Simulation summary

Crystal & Symmetry & Functional & Width of hyperbolic range [eV] & Mean interband ε2 from 800 to 2500 nm \\
\hline
LaPd4Sb2 & P42/mnm & r²SCAN & 0.00 & 32 \\